First-principles data

[PET-OMAD-S (machine-learned potential)] tetragonal PtSi (platinum silicide) [P4/nmm, tetragonal]: unit cell volume = 57.65 Å³, number of formula units Z = 2
[GGA-PBEsol] K2AgAuTe2 [P-6m2]: unit cell volume (Z = 1) = 184.7 Å³
[GFN1-xTB (tight binding)] Si3Ge5 [R3m]: unit cell volume (hexagonal axes) = 560.2 Å³, number of formula units Z = 3
[r²SCAN+rVV10] cubic Ag2 Al1 I1 O6 [Fm-3m, cubic]: unit cell volume (40 atoms) = 432.8 Å³
[r²SCAN] AuTaS3 [Cmcm]: unit cell volume (20 atoms) = 371.8 Å³
[r²SCAN] CrTi6S12 [C2/m]: unit cell volume (Z = 2) = 706.4 Å³
[r²SCAN] monoclinic Co1 Fe1 V2 Zr2 [P2₁/m, monoclinic]: unit cell volume = 185.8 Å³, number of formula units Z = 2, volume per atom = 15.48 Å³
[r²SCAN+rVV10] orthorhombic Br4 Cl1 Cs1 [Pnma, orthorhombic]: unit cell volume = 854.4 Å³, number of atoms in the cell = 24
[r²SCAN] Ca4InGa5Si2 [Imm2]: unit cell volume = 554.7 Å³, number of formula units Z = 2, volume per atom = 23.11 Å³
[mBEEF] Sr2LuAsO6 [Fm-3m]: unit cell volume (40 atoms) = 511.4 Å³
[GGA-PBEsol] trigonal C1 Eu1 O1 Si1 [P3m1, trigonal]: unit cell volume = 63.38 Å³, number of formula units Z = 1
[r²SCAN+rVV10] monoclinic Bi1 Br2 Sb1 [C2/m, monoclinic]: unit cell volume = 541.4 Å³, number of atoms in the cell = 16
[r²SCAN] tetragonal Ba2 Cu1 O6 W1 [I4/mmm, tetragonal]: unit cell volume (20 atoms) = 269.8 Å³, volume per atom = 13.49 Å³
[PET-OMAD-S (machine-learned potential)] RhCuAl4 [P4/mmm]: unit cell volume (Z = 1) = 97.32 Å³
[r²SCAN] monoclinic Ni1 Sb1 Ti2 [P2₁/m, monoclinic]: unit cell volume = 135.9 Å³, number of formula units Z = 2
[MACE-MPA-0+D3(BJ) (machine-learned potential)] rhombohedral Hf1 S6 Sn2 [R-3, rhombohedral]: unit cell volume (hexagonal axes) = 597.2 Å³, number of atoms in the cell = 27
[MACE-MPA-0 (machine-learned potential)] trigonal Ca1 In1 Ni2 Zn2 [P-3m1, trigonal]: unit cell volume (Z = 1) = 107.4 Å³
[r²SCAN] BaLaVMoO6 [F-43m]: unit cell volume (40 atoms) = 504.8 Å³
[optB88-vdW] trigonal Mo1 Re1 S3 Te1 [P3m1, trigonal]: unit cell volume = 119.9 Å³, number of formula units Z = 1
[r²SCAN] VW [P21/m]: unit cell volume (4 atoms) = 58.28 Å³, volume per atom = 14.57 Å³
[PET-OMat-S (machine-learned potential)] HfTiSi2 [Pmn21]: unit cell volume = 128.5 Å³, number of atoms in the cell = 8, volume per atom = 16.07 Å³
[PBE+U] hexagonal Mg1 Mn3 O8 Zn1 [P6₃mc, hexagonal]: unit cell volume (Z = 2) = 276.4 Å³
[r²SCANh] trigonal Cd1 Hg2 Se1 Te2 [P3m1, trigonal]: unit cell volume = 197.8 Å³, number of formula units Z = 1
[r²SCAN] Mg4In2Ga3 [C2/m]: unit cell volume = 368.5 Å³, number of atoms in the cell = 18
[r²SCAN] NiGaO(PO4) [C2/c]: unit cell volume = 338.2 Å³, number of formula units Z = 4
[SCAN] monoclinic Cl4 Cs1 K2 Tl1 [P2/m, monoclinic]: unit cell volume (Z = 1) = 271.2 Å³
[MACE-MPA-0 (machine-learned potential)] Pt4Au3Ag2Sn3 [P-3m1]: unit cell volume = 221.5 Å³, number of formula units Z = 1, volume per atom = 18.46 Å³
[GGA-PBEsol] hexagonal Ge1 Ir2 Si1 Ti2 [P-6m2, hexagonal]: unit cell volume = 86.58 Å³, number of formula units Z = 1
[GGA-PBEsol] CuBS2 [I-42d]: unit cell volume (16 atoms) = 220.5 Å³
[r²SCAN] cubic Mg1 Pt1 [P2₁3, cubic]: unit cell volume (8 atoms) = 128.2 Å³, volume per atom = 16.03 Å³
[HSE] hexagonal Ag2 K2 Se1 Te1 [P-6m2, hexagonal]: unit cell volume = 181.9 Å³, number of formula units Z = 1, volume per atom = 30.32 Å³
[GGA-PBEsol] YbH2 [Pnma]: unit cell volume = 128.4 Å³, number of formula units Z = 4